Calculated properties

[r2SCAN+rVV10] Bi2Sc3SbO12 (P-1, no. 2): cell volume V (18 atoms) = 220.9 Å³
[SevenNet-l3i5 (machine-learned potential)] CdInAlO4 (cadmium indium aluminum oxide) (R3m, no. 160): unit-cell volume (hexagonal axes, 21 atoms) = 267.2 Å³
[r2SCAN+rVV10] KNa2CoV2O8 (P-3m1, no. 164): unit cell volume (Z = 1) = 170.9 Å³
[TPSS] ScPd2 (Fd-3m): unit-cell volume (24 atoms) = 413.0 Å³
[DFT-PBEsol] Ta2Nb2AsSb3 (Pmm2): conventional cell volume (8 atoms) = 158.6 Å³
[DFT (r2SCAN)] Sc2Cu2Si3 (scandium copper silicide) (Cmcm, no. 63): cell volume = 429.0 Å³, number of formula units Z = 4
[DFT (r2SCAN)] Be2SnGeP4 (Pmn21): cell volume (16 atoms) = 298.7 Å³
[PET-MAD-S 1.6 (machine-learned potential)] intermetallic TiAgIn (F-43m, no. 216): unit cell volume (12 atoms) = 252.2 Å³
[DFT (r2SCAN)] intermetallic Li2NiZnGa2 (P-3m1, no. 164): cell volume V (Z = 1) = 76.62 Å³
[DFT-PBE] CdHgS2 (cadmium mercury sulfide) (P3m1, no. 156): volume of the unit cell = 105.8 Å³, number of atoms in the cell = 4
[DFT (r2SCAN)] VIr7 (Fm-3m): unit cell volume (32 atoms) = 448.5 Å³
[r2SCAN+D3] zircon lutetium orthovanadate: volume of the conventional unit cell (Z = 4) = 303.6 Å³
[MACE-MPA-0 (machine-learned potential)] La2ScTiO6 (lanthanum scandium titanium oxide) (I4/m, no. 87): cell volume (20 atoms) = 256.3 Å³
[DFT-PBEsol] Zn2BiS (zinc bismuth sulfide) (R-3m, no. 166): unit cell volume (hexagonal axes) = 237.7 Å³, number of atoms in the cell = 12
[DFT (LDA)] SnSiGe4N8 (C2/m, no. 12): volume of the unit cell = 276.7 Å³, number of formula units Z = 2, volume per atom = 9.881 Å³
[r2SCAN+U] gadolinium orthoferrite (Pnma, no. 62): unit cell volume (Z = 4) = 230.8 Å³
[DFT (r2SCAN)] intermetallic Zr6MoAg (C2/m, no. 12): cell volume V (Z = 2) = 338.6 Å³, volume per atom = 21.16 Å³
[DFT-PBEsol] In4AlAs3Sb2 (R3m, no. 160): volume of the conventional unit cell (hexagonal axes) = 887.1 Å³, number of atoms in the cell = 30, volume per atom = 29.57 Å³
[DFT (r2SCAN)] Li2SiS3 (Cc, no. 9): unit cell volume (Z = 4) = 467.1 Å³
[HSEsol] Ca2PtAuP2 (calcium platinum gold phosphide) (Amm2, no. 38): unit cell volume (12 atoms) = 239.2 Å³
[MS-PBEl] WPt3Cu2 (P4/mmm): conventional cell volume = 83.07 Å³, number of formula units Z = 1
[EAM (force field)] Fe2NiPt (P4/mmm): conventional cell volume = 46.99 Å³, number of atoms in the cell = 4
[DFT (r2SCAN)] intermetallic Zr2Pb (P6_3/mmc, no. 194): unit cell volume = 137.2 Å³, number of atoms in the cell = 6
[SevenNet-l3i5 (machine-learned potential)] OsFe3B8 (Amm2): conventional cell volume = 193.7 Å³, number of formula units Z = 2